First-principles data

ordered Mg$_{0.2}$Cd$_{0.8}$Te (space group I$\bar{4}$m2) | r2SCAN+rVV10 shifted to the HSE06 gap | RI (long-wavelength limit) 2.59 | electronic part of the relative permittivity (ε$_{el}$) 6.69 | RI at 589 nm 2.93 | static electronic birefringence 0.002 | optical birefringence at 589 nm 0.004 | direct absorption onset at α = 1 μm⁻¹ 1.89 eV
PdCd$_{2}$Rb$_{3}$F$_{9}$ (space group P$\bar{3}$m1) | r2SCAN shifted to the HSE06 gap | RI (long-wavelength limit) 1.55 | electronic part of the relative permittivity (ε$_{el}$) 2.40 | RI at 589 nm 1.57 | static electronic birefringence 0.013 | optical birefringence at 589 nm 0.019 | Abbe number (ν$_{d}$) 39
PdNi$_{3}$Cs$_{2}$F$_{12}$ (space group R$\bar{3}$m) | r2SCAN+U shifted to the HSE06 gap | RI (long-wavelength limit) 1.75 | electronic part of the relative permittivity (ε$_{el}$) 3.07 | RI at 589 nm 1.95 | static electronic birefringence 0.095 | optical birefringence at 589 nm 0.074 | direct absorption onset at α = 1 μm⁻¹ 1.87 eV
Am$_{4}$Pa$_{2}$O$_{11}$ (space group C2) | r2SCAN shifted to the HSE06 gap | RI (long-wavelength limit) 2.39 | electronic part of the relative permittivity (ε$_{el}$) 5.73 | RI at 589 nm 2.92 | static electronic birefringence 0.046 | optical birefringence at 589 nm 0.439 | direct absorption onset at α = 1 μm⁻¹ 2.17 eV
BiCa$_{2}$K$_{2}$P (space group P4mm) | r2SCAN+rVV10 shifted to the HSE06 gap | RI (long-wavelength limit) 2.49 | electronic part of the relative permittivity (ε$_{el}$) 6.19 | RI at 589 nm 2.99 | static electronic birefringence 0.023 | optical birefringence at 589 nm 0.129 | direct absorption onset at α = 1 μm⁻¹ 1.80 eV
In$_{2}$K$_{2}$Te$_{3}$ (space group C2/m) | r2SCAN+rVV10 shifted to the HSE06 gap | RI (long-wavelength limit) 2.54 | electronic part of the relative permittivity (ε$_{el}$) 6.46 | RI at 589 nm 2.97 | static electronic birefringence 0.057 | optical birefringence at 589 nm 0.048 | direct absorption onset at α = 1 μm⁻¹ 1.79 eV
Ni$_{2}$PbF$_{9}$ (space group C2) | r2SCAN+U shifted to the HSE06 gap | RI (long-wavelength limit) 2.10 | electronic part of the relative permittivity (ε$_{el}$) 4.41 | RI at 589 nm 1.84 | static electronic birefringence 0.350 | optical birefringence at 589 nm 0.324 | direct absorption onset at α = 1 μm⁻¹ 1.34 eV
TmHo$_{2}$Cs$_{3}$Te$_{6}$ (space group C2/m) | r2SCAN+rVV10 shifted to the HSE06 gap | RI (long-wavelength limit) 2.47 | electronic part of the relative permittivity (ε$_{el}$) 6.10 | RI at 589 nm 2.74 | static electronic birefringence 0.102 | optical birefringence at 589 nm 0.187 | direct absorption onset at α = 1 μm⁻¹ 2.86 eV
Ba3MnHf2O9 (space group P-3m1) | r2SCAN+U shifted to the HSE06 gap | RI (long-wavelength limit) 2.17 | electronic part of the relative permittivity (ε$_{el}$) 4.69 | RI at 589 nm 2.24 | static electronic birefringence 0.001 | optical birefringence at 589 nm 0.002 | Abbe number (ν$_{d}$) 21
TiMn$_{6}$O$_{12}$ (space group P$\bar{1}$) | r2SCAN+U shifted to the HSE06 gap | RI (long-wavelength limit) 2.63 | electronic part of the relative permittivity (ε$_{el}$) 6.89 | RI at 589 nm 3.07 | static electronic birefringence 0.203 | optical birefringence at 589 nm 0.313 | direct absorption onset at α = 1 μm⁻¹ 2.03 eV
TaNpRbO$_{6}$ (space group Imma) | r2SCAN shifted to the HSE06 gap | RI (long-wavelength limit) 2.03 | electronic part of the relative permittivity (ε$_{el}$) 4.13 | RI at 589 nm 2.10 | static electronic birefringence 0.021 | optical birefringence at 589 nm 0.024 | Abbe number (ν$_{d}$) 19
Rb2TaTe3 (space group P-1) | r2SCAN+rVV10 shifted to the HSE06 gap | RI (long-wavelength limit) 2.33 | electronic part of the relative permittivity (ε$_{el}$) 5.45 | RI at 589 nm 2.54 | static electronic birefringence 0.185 | optical birefringence at 589 nm 0.351 | direct absorption onset at α = 1 μm⁻¹ 1.84 eV